DFT results

formula; space group; system; lab value; method; remark; result
Cmcm Fe3Al2Si4(010) on P-4m2 InGaSb2(112) [zincblende (110)]; -; -; -; r2SCAN+rVV10 with HSE06 band edges; this method failed a lab check: a barrier's change between two metals on one substrate; "electron barrier -0.187 eV; hole barrier 0.300 eV"
VCo2Ni; R-3m; -; -; PBEsol+DMFT at 600 K with a fixed double counting, paramagnetic; -; "paramagnet's gap by DMFT 0.0 eV; mass enhancement by DMFT 1.52; electronic heat capacity coefficient γ by DMFT, per formula unit 15.2 mJ/(mol K²); largest instantaneous local moment along one axis by DMFT 1.88 μB; paramagnet's largest lasting local moment along one axis by DMFT 0.25 μB"
rhombohedral Mg4Pd2PtAg; R-3m; -; -; DFT-r2SCAN; -; "elastic constant (C11) 167 GPa; elastic constant (C12) 76.5 GPa; elastic constant (C13) 57.7 GPa; elastic constant (C33) 182 GPa; elastic constant (C44) 26.3 GPa; elastic constant (C14) -24.1 GPa"
Zr4TaN4; I4/m; (001) surface, 9.2 Å film; -; DFT (LDA); -; work function 3.26 eV
tetragonal ZnGa2SiAs4; I-42m; zinc-site promethium; -; r2SCAN with HSE06 band edges; 4f levels left out; "transition level above valence band (+1/0) 1.62 eV; transition level below conduction band (+1/0) 0.06 eV"
cubic Cs2AgBiCl6; -; -2.4% biaxial strain in the (001) plane, other dimensions held; -; DFT-r2SCAN; -; static dielectric constant 9.8
rhombohedral BaLa2Ag2Sn2; R-3m; -; -; DFT-r2SCAN; -; "colour CIELAB (L*) 80; colour CIELAB (a*) -1; colour CIELAB (b*) -1; colour CIELAB (C*) 1"
I41md NbAs(001) on Fd-3m HfMo2(100); -; -; -; r2SCAN+rVV10; -; "shortest distance across 2.63 Å; contact potential 0.529 eV"
Fm-3m Al(100) on I4/mcm TlInTe2(211), fit 4; -; -; -; r2SCAN+rVV10; -; "shortest distance across 2.66 Å; interface dipole -0.156 eV"
orthorhombic BaB2Se4; Cccm; -; -; r2SCAN+rVV10 shifted to the HSE06 gap; -; "refractive index at long wavelengths 2.30; electronic permittivity 5.30; refractive index at 589 nm 2.40; birefringence at long wavelengths 0.143; birefringence at 589 nm 0.165; onset of direct absorption at 1 per μm 3.65 eV"
monoclinic KBaYSi2O7; P2_1/c; -; -; DFT-HSE06; -; calculated band gap 6.49 eV
cubic Cu3CdTi4O12; Im-3; at 300 K; -; DFT-r2SCAN; -; "cubic forces at classical thermal displacements percent of harmonic 15; four phonon percent of heat carrying phonons scattering 19; tunnelling percent of conductivity 32"
LiCa3RuO6; R-3c; -; -; DFT-HSE06; -; calculated band gap 2.85 eV
RbHoSe2; R-3m; -; -; r2SCAN+rVV10 shifted to the HSE06 gap; -; "refractive index at long wavelengths 2.26; electronic permittivity 5.10; refractive index at 589 nm 2.39; birefringence at long wavelengths 0.100; birefringence at 589 nm 0.137; Abbe number 12"
triclinic CdB3O3(OH)5·H2O; P-1; -; -; r2SCAN+rVV10; -; "nearest neighbours (H–O) 0.97 Å; nearest neighbours (B–O) 1.36 Å; nearest neighbours (Cd–O) 2.33 Å"
rhombohedral NiFe(BO3)2; R-3; -; -; r2SCAN+U; -; "interband ε2 (0.5 eV) 8.1; interband ε2 (0.75 eV) 6.2; interband ε2 (1 eV) 5.1; interband ε2 (1.25 eV) 2.8; interband ε2 (1.5 eV) 2.6; interband ε2 (2 eV) 1.6"
monoclinic RbAu(IO3)4; C2; at 600 K; -; DFT-r2SCAN; -; "median free path (heat carriers) 5.6 nm; median speed (heat carriers) 1.6 km/s; median lifetime (heat carriers) 3.3 ps"
cubic Cd8Te7Se; F-43m; selenium on the cadmium site, site 16e at 0.13 0.13 0.13; -; DFT-HSE06; further charges may be stable; emission width at 300 K (electron capture at charge +1) 0.38 eV
monoclinic CaGe3Cl8; Cm; -; -; r2SCAN+rVV10; -; "electron density of states mass 2.7 m_e; effective density of conduction states at 300 K 1.1e+20 per cm³; distance to the next conduction band 0.10 eV; hole mass 0.59 m_e; hole density of states mass 2.6 m_e; effective density of valence states at 300 K 1e+20 per cm³"
Pd2AuZn; Fm-3m; -; -; DFT-r2SCAN; -; "electrons per atom (filled shells, Pd 4d) 9.5; band centre from the Fermi level (filled shells, Pd 4d) -2.77 eV; electrons per atom (filled shells, Au 5d) 9.8; band centre from the Fermi level (filled shells, Au 5d) -4.39 eV; electrons per atom (filled shells, Zn 3d) 10; band centre from the Fermi level (filled shells, Zn 3d) -7.28 eV"
hexagonal LaCuPb; P6_3/mmc; -; -; DFT-r2SCAN; -; "mean Bader basin volume (La) 24.1 Å³; mean Bader basin volume (Cu) 19.7 Å³; mean Bader basin volume (Pb) 33.8 Å³"
tetragonal Ta3Ru4Zn; P4/mmm; -; -; DFT-r2SCAN; -; "interband ε2 (3 eV) 27; interband ε2 (5 eV) 16"
orthorhombic Au2In2Sn; Cmcm; -; -; DFT-r2SCAN; -; "interband ε2 (3 eV) 7.8; interband ε2 (5 eV) 4.0"
orthorhombic Y4AsTe3; Cmmm; -; -; r2SCAN+rVV10; -; "elastic constant (C11) 117 GPa; elastic constant (C12) 22.0 GPa; elastic constant (C13) 69.4 GPa; elastic constant (C22) 159 GPa; elastic constant (C23) 21.2 GPa; elastic constant (C33) 120 GPa"
Na5Ca2N; R-3m; -; -; phonons alone in PBEsol, at 300 K; -; mean free path of electrons at 300 K 28.9 nm
Ti3InN; Pm-3m; -; -; optB88-vdW; -; volume 14.7 Å³/atom
ThGaAl; P-6m2; -; -; DFT-r2SCAN; -; states at the Fermi level 0.18 per eV per atom
monoclinic Fr8I3Br4; C2/m; -; -; r2SCAN+rVV10; -; electrons outside the atoms per formula unit 0.31
Ca2FePdO6; P21/c; double counting: following, kelvin: 600; -; r2SCAN+DMFT at 600 K; -; magnetic ions' share of the states at the poorer edge of the gap by DMFT, taken as 0 if there is no gap or a wide band sets it 0.00 %
bowieite (Rh2S3); -; on the r2SCAN structure; band gap 0.8 eV (orthorhombic, thermal gap); r2SCAN0; -; calculated band gap 1.92 eV
monoclinic Nb4MoRh; P2/m; -; -; DFT-r2SCAN; -; "interband ε2 (3 eV) 19; interband ε2 (5 eV) 16"
cubic LiBiSe2; Fd-3m; -; -; r2SCAN, of the electrons alone, at long wavelengths; -; "birefringence 0.000; refractive index 3.233"